r2SCAN+rVV10 shifted to the HSE06 gap predicts that Ba2S8Zr3 [#12] has a calculated onset above band gap of 0.19 eV, an onset of direct absorption at 10 per μm of 2.78 eV, a direct absorption at 589 nm of 0.00 per μm and an efficiency of an ideal solar cell 0.5 μm thick by direct absorption of 10.3 %.